* monoclinic Y4PdAuPb2 in Pm, 1 + 1 superlattice: PET-OMAD-S (machine-learned potential) ΘD (elastic) 208.1 K
* monoclinic MgSO3·5H2O in Cm: r2SCAN+rVV10 atomic volume 10 Å³ per atom
* cubic Co4Al3Ga5 in P-43m: HSE06 calculated band gap 0.0 eV
* cubic Cs2PuBr6 in Fm-3m: r2SCAN+rVV10 calculated band gap 0.8 eV
* tetragonal Mg2Pd2Sn in P4/mbm: r²SCAN partial DOS of Pd 4d states at EF per eV and Pd atom 0.15, partial DOS of Sn 5s states at EF per eV and Sn atom 0.067, partial DOS of Sn 5p states at EF per eV and Sn atom 0.59
* Ce3ONS2 in C2/m: r²SCAN cohesive energy 6.22 eV per atom, density 5.59 g cm⁻³
* cubic Nb3CrC4 in Pm-3m, -2% biaxial strain in the (001) plane: AM05 density of states within about 0.2 eV of the Fermi energy 0.396 states/eV per atom, spin polarisation in the vicinity of the Fermi level 10.99 %, highest spin moment of any atom 1.929 Bohr magnetons, elastic strain energy 22.09 meV/atom, direction-averaged in-plane stress σip (positive for tension) -17.11 GPa
* CaNi6Ge4 in P-6m2: r²SCAN ωp 3.16 eV, square root of the mean-square Fermi velocity 3.39 ×10⁵ m/s, λ × ρ0 18.9 ×10⁻¹⁶ Ω m², minimum plasma frequency 2.85 eV, maximum Drude plasma frequency 3.71 eV, ρλ product along the best axis 14.1 ×10⁻¹⁶ Ω m²